Simulation summary

Calculations on Nb3Mn5Co3Zn [P3m1, trigonal] ([0001] axis strained uniaxially by -0.75%) with DFT (PBEsol) yield a near-Fermi-level density of states (DOS, window half-width ≈ 0.4 eV) of 1.171 states/eV per atom, a spin polarization near EF of -3.16 %, a highest spin moment of any atom of 0.661 μB, a strain energy Es of 0.670 meV per atom and a σ (uniaxial, tension positive) of -2.144 GPa.
Calculations on Cu2CoS3 [Pmmn, orthorhombic] (under uniaxial strain of +1% in the [001] direction, other dimensions fixed) with DFT (PBEsol) yield a near-Fermi-level density of states (DOS, window half-width ≈ 0.4 eV) of 0.677 states/eV per atom, a strain energy Es of 0.386 meV per atom and a σ (uniaxial, tension positive) of 0.819 GPa.
With DFT (r2SCAN), we obtain for Hf_Ti in TiPo [P6_3/mmc, hexagonal] (doped with 5.56% hafnium) (remark: doubtful: it relaxed to a cell whose proportions differ from the given one's by over 8%) a near-Fermi-level density of states (DOS, window half-width ≈ 0.4 eV) of 1.051 states/eV per atom.
Calculations on HfIrAl5 [P4/mmm] with DFT (r2SCAN) yield a near-Fermi-level density of states (DOS, window half-width ≈ 0.4 eV) of 0.305 states/eV per atom.
Calculations on ScNbN2 [P-6m2, hexagonal] with DFT (LDA) yield a near-Fermi-level density of states (DOS, window half-width ≈ 0.4 eV) of 0.204 states/eV per atom.
With hybrid DFT (HSE06), we obtain for In3AlPNSb2 [Pm, monoclinic] a near-Fermi-level density of states (DOS, window half-width ≈ 0.4 eV) of 0.084 states/eV per atom.
With DFT (PBEsol), we obtain for La3Y3P2As4 [C2, monoclinic] a near-Fermi-level density of states (DOS, window half-width ≈ 0.4 eV) of 0.160 states/eV per atom and an excess enthalpy over a mechanical mixture of Immm La3PAs2 and Immm Y3PAs2 of 21.32 meV per atom.
Calculations on InGaAl4N4P2 [Cm, monoclinic] with hybrid DFT (HSE06) yield a near-Fermi-level density of states (DOS, window half-width ≈ 0.4 eV) of 0.039 states/eV per atom, a modulus of rigidity (Hill average) of 68.61 GPa, an E_Hill of 176.3 GPa, a highest Γ-point phonon frequency of the simulation cell of 731.6 cm^-1, an excess enthalpy over a mechanical mixture of P3m1 InAl2N2P and P3m1 GaAl2N2P of -1.189 meV per atom and a Poisson's ratio from the Hill-averaged bulk and shear moduli of 0.285.
Calculations on Pb substituting for Ga (next to 8 Ga and 4 Nb) in TiNbGa6 [P4/mmm] (1 in 24) with DFT (r2SCAN) yield a near-Fermi-level density of states (DOS, window half-width ≈ 0.4 eV) of 0.247 states/eV per atom.
Calculations on Y8C2BiP3 [Amm2, orthorhombic] with r²SCAN+SOC yield a near-Fermi-level density of states (DOS, window half-width ≈ 0.4 eV) of 0.655 states/eV per atom.
Calculations on Pt12GaPbAl2 [I4/mmm] with mBEEF yield a near-Fermi-level density of states (DOS, window half-width ≈ 0.4 eV) of 0.470 states/eV per atom and an excess enthalpy over a mechanical mixture of P4/mmm Pt6PbAl and P4/mmm Pt6GaAl of 14.90 meV per atom.
With DFT (r2SCAN), we obtain for C_Co (site 2 of 5) in FeCo9 [P-6m2, hexagonal] (doped with 11.1% carbon) a near-Fermi-level density of states (DOS, window half-width ≈ 0.4 eV) of 0.722 states/eV per atom, a spin polarization near EF of -60.81 %, a net spin magnetisation per cell of 15.37 μB and a highest spin moment of any atom of 2.875 μB.
With DFT (PBEsol), we obtain for neutral Ca_Pt in CaPt4P2 [P4_2/mnm, tetragonal] (28-site supercell) a near-Fermi-level density of states (DOS, window half-width ≈ 0.4 eV) of 0.431 states/eV per atom.
Calculations on Mn3RuSn8 [P422] with mBEEF yield a near-Fermi-level density of states (DOS, window half-width ≈ 0.4 eV) of 0.516 states/eV per atom, a spin polarization near EF of -14.63 % and a highest spin moment of any atom of 3.708 μB.
With MS1, we obtain for neutral Mg_i in BaMgAu [P31m, trigonal] (27-site supercell) a near-Fermi-level density of states (DOS, window half-width ≈ 0.4 eV) of 0.600 states/eV per atom.
With mTASK, we obtain for Bi4Se2S [R-3m, rhombohedral] a near-Fermi-level density of states (DOS, window half-width ≈ 0.4 eV) of 0.104 states/eV per atom.
Calculations on V3B2 [Cmcm, orthorhombic] with DFT (LDA) yield a near-Fermi-level density of states (DOS, window half-width ≈ 0.4 eV) of 0.609 states/eV per atom.
Calculations on Pd3Au2Sn [P2/m] with AM05 yield a near-Fermi-level density of states (DOS, window half-width ≈ 0.4 eV) of 0.330 states/eV per atom.
Calculations on neutral V_In (13-fold site) in In2Al [Fddd, orthorhombic] (36-site supercell) with r²SCAN+D3(BJ)-ATM+SOC yield a near-Fermi-level density of states (DOS, window half-width ≈ 0.4 eV) of 0.427 states/eV per atom.
With BEEF-vdW, we obtain for Ni4CoCu3O8 [R-3m, rhombohedral] a near-Fermi-level density of states (DOS, window half-width ≈ 0.4 eV) of 0.945 states/eV per atom, a spin polarization near EF of -7.46 % and a highest spin moment of any atom of 0.260 μB.
Calculations on Sc2IrNi2Pt [C2/c] (+1.12% shear strain between [001] and [010]) with hybrid DFT (HSE06) yield a near-Fermi-level density of states (DOS, window half-width ≈ 0.4 eV) of 0.597 states/eV per atom, a strain energy Es of 0.445 meV per atom and a stress in shear of 0.835 GPa.
Calculations on a neutral Cu-on-Ge antisite (4-fold site) in Ba2Cu4SnGe3 [P-4m2] (30-atom cell) with r²SCAN+SOC yield a near-Fermi-level density of states (DOS, window half-width ≈ 0.4 eV) of 0.474 states/eV per atom.
Calculations on Ca3Ni4Sn4 [I-43m, cubic] with DFT (r2SCAN) yield a near-Fermi-level density of states (DOS, window half-width ≈ 0.4 eV) of 0.587 states/eV per atom.
With DFT (r2SCAN), we obtain for neutral V_Ag in Au5Ag [Amm2, orthorhombic] (36-site supercell) a near-Fermi-level density of states (DOS, window half-width ≈ 0.4 eV) of 0.293 states/eV per atom.
With PBEsol+SOC, we obtain for a two-dimensional crystal of FePd2O6 a near-Fermi-level density of states (DOS, window half-width ≈ 0.4 eV) of 0.384 states/eV per atom, a highest spin moment of any atom of 1.803 μB and a largest orbital moment magnitude on any atom of 0.086 μB.
Calculations on Br_Se (next to 2 Au and 1 Mn) in MnAuSe4 [P2/m, monoclinic] (doped with 25% bromine) with optB88-vdW yield a near-Fermi-level density of states (DOS, window half-width ≈ 0.4 eV) of 0.486 states/eV per atom, a spin polarization near EF of -21.11 %, a net spin magnetisation per cell of 1.828 μB and a highest spin moment of any atom of 2.060 μB.
Calculations on Pb_Mn in AgCu2MnSe4 [I-42m, tetragonal] (1 out of 4) with r²SCAN+rVV10 yield a near-Fermi-level density of states (DOS, window half-width ≈ 0.4 eV) of 0.637 states/eV per atom, a spin polarization near EF of 17.56 %, a net spin magnetisation per cell of 7.338 μB and a highest spin moment of any atom of 3.921 μB.
Calculations on Zr_Hf in Hf2NiAl3 [P6_3/mmc, hexagonal] (1 out of 12) with TASK yield a near-Fermi-level density of states (DOS, window half-width ≈ 0.4 eV) of 0.699 states/eV per atom.
Calculations on kappa-Co3AlC with r²SCAN+rVV10 yield a near-Fermi-level density of states (DOS, window half-width ≈ 0.4 eV) of 0.671 states/eV per atom.
Calculations on IrCuAl6 [P4/mmm] with BEEF-vdW yield a near-Fermi-level density of states (DOS, window half-width ≈ 0.4 eV) of 0.399 states/eV per atom.
Calculations on TiCoIrAl [P4222] with DFT (PBEsol) yield a near-Fermi-level density of states (DOS, window half-width ≈ 0.4 eV) of 0.571 states/eV per atom, a spin polarization near EF of 20.58 % and a highest spin moment of any atom of 0.914 μB.
With DFT (PBEsol), we obtain for La3Co3Ni3As5P [P2] (far pair) a near-Fermi-level density of states (DOS, window half-width ≈ 0.4 eV) of 0.611 states/eV per atom.